[r²SCAN] tetragonal Ba2CuAuO4 (P4/mmm): entropy of lattice vibrations at 50 K = 29.6 J/(mol K), entropy of lattice vibrations at 100 K = 84.8 J/(mol K), entropy of lattice vibrations at 200 K = 176.0 J/(mol K), entropy of lattice vibrations at 298 K = 242.4 J/(mol K), entropy of lattice vibrations at 600 K = 372.0 J/(mol K), entropy of lattice vibrations at 1000 K = 472.0 J/(mol K)